- C2H16N2Na4O16P4Zn (P-1): r²SCAN+rVV10 mean atoms-in-molecules (AIM) charge on Na 0.89 e, mean atoms-in-molecules (AIM) charge on Zn 1.46 e, mean atoms-in-molecules (AIM) charge on C -0.90 e, mean atoms-in-molecules (AIM) charge on P 3.67 e, mean atoms-in-molecules (AIM) charge on O -1.48 e, mean atoms-in-molecules (AIM) charge on N -1.20 e